{"formula": "NbSeS", "sg": "P6_3mc", "xc": "r2SCAN+rVV10", "electric field gradient (EFG) V_zz at niobium nuclei [×10²¹ V/m²]": -7.44, "(V_xx − V_yy)/V_zz at the Nb site": 0.09, "Nb quadrupolar coupling constant C_Q (absolute value) [MHz]": 57.5, "Nb NQR frequency ν_NQR (highest line) [MHz]": 9.59, "electric field gradient (EFG) V_zz at selenium nuclei [×10²¹ V/m²]": -8.20, "(V_xx − V_yy)/V_zz at the Se site": 0.06}
{"formula": "Ti3Te", "sg": "P2_1/m", "xc": "DFT (r2SCAN)", "electric field gradient (EFG) V_zz at tellurium nuclei [×10²¹ V/m²]": -10.7, "(V_xx − V_yy)/V_zz at the Te site": 0.59}
{"formula": "TiV3W2", "sg": "P-3m1", "xc": "DFT (r2SCAN)", "electric field gradient (EFG) V_zz at titanium nuclei [×10²¹ V/m²]": 0.85, "(V_xx − V_yy)/V_zz at the Ti site": 0.00, "Ti quadrupolar coupling constant C_Q (absolute value) [MHz]": 5.05, "Ti NQR frequency ν_NQR (highest line) [MHz]": 1.08, "electric field gradient (EFG) V_zz at vanadium nuclei [×10²¹ V/m²]": 1.19, "(V_xx − V_yy)/V_zz at the V site": 0.14}
{"formula": "SrAg2InF8", "sg": "P-1", "xc": "DFT (r2SCAN)", "electric field gradient (EFG) V_zz at indium nuclei [×10²¹ V/m²]": 12.6, "(V_xx − V_yy)/V_zz at the In site": 0.33, "In quadrupolar coupling constant C_Q (absolute value) [MHz]": 235, "In NQR frequency ν_NQR (highest line) [MHz]": 38.7}
{"formula": "Y2CrVO8", "sg": "F222", "xc": "r2SCAN+U", "electric field gradient (EFG) V_zz at chromium nuclei [×10²¹ V/m²]": 10.6, "(V_xx − V_yy)/V_zz at the Cr site": 0.28, "Cr quadrupolar coupling constant C_Q (absolute value) [MHz]": 38.5, "Cr NQR frequency ν_NQR (highest line) [MHz]": 19.5, "electric field gradient (EFG) V_zz at vanadium nuclei [×10²¹ V/m²]": -4.30, "(V_xx − V_yy)/V_zz at the V site": 0.20}
{"formula": "Ta3VW6", "sg": "P2_1/m", "xc": "DFT (r2SCAN)", "electric field gradient (EFG) V_zz at vanadium nuclei [×10²¹ V/m²]": -0.83, "(V_xx − V_yy)/V_zz at the V site": 0.19, "V quadrupolar coupling constant C_Q (absolute value) [MHz]": 1.05, "V NQR frequency ν_NQR (highest line) [MHz]": 0.224}
{"formula": "Hf6PdGa2", "sg": "P-62m", "xc": "DFT (r2SCAN)", "electric field gradient (EFG) V_zz at palladium nuclei [×10²¹ V/m²]": 20.4, "(V_xx − V_yy)/V_zz at the Pd site": 0.00, "Pd quadrupolar coupling constant C_Q (absolute value) [MHz]": 325, "Pd NQR frequency ν_NQR (highest line) [MHz]": 97.6, "electric field gradient (EFG) V_zz at gallium nuclei [×10²¹ V/m²]": 9.84, "(V_xx − V_yy)/V_zz at the Ga site": 0.00}
{"formula": "Co3Zn2", "sg": "R-3m", "xc": "DFT (r2SCAN)", "electric field gradient (EFG) V_zz at zinc nuclei [×10²¹ V/m²]": -3.89, "(V_xx − V_yy)/V_zz at the Zn site": 0.00, "Zn quadrupolar coupling constant C_Q (absolute value) [MHz]": 11.5, "Zn NQR frequency ν_NQR (highest line) [MHz]": 3.44}